RuIr2 (P-3m1)
functional: GGA-PBEsol
wavenumber of the lowest-lying optical phonon at the Brillouin zone centre (negative if imaginary): 94.33 cm^-1
mean coefficient of linear thermal expansion at room temperature: 6.246 ppm/°C
linear thermal expansivity normal to the c-axis at room temperature: 6.105 ppm/°C
linear thermal expansion coefficient parallel to the c axis at room temperature: 6.528 ppm/°C
Grüneisen parameter at room temperature: 2.422
CP(T = 300 K): 73.92 J/(mol K)

a-C74H26 (2.023 g/cc)
functional: r²SCAN+rVV10
remark: a learned potential made the glass
S_vib(300 K): 0.657 k_B per atom
zero-point vibrational energy: 203 meV/atom